Computed values

formula & space group & theory & result \\
\hline
La5Ni2Ir3 & No. 71 & DFT-PBEsol & cell volume V (Z = 2) 468.2 Å³ \\
MgNiGe & Pnma & DFT-PBE & unit cell volume (Z = 4) 183.6 Å³; volume per atom 15.30 Å³ \\
Na4U3OsN8 & No. 166 & DFT-r2SCAN & volume of the unit cell (hexagonal axes) 656.6 Å³; number of atoms in the cell 48; volume per atom 13.68 Å³ \\
strontium molybdate(IV) & No. 74 & DFT-HSE06 & unit cell volume (Z = 4) 246.8 Å³ \\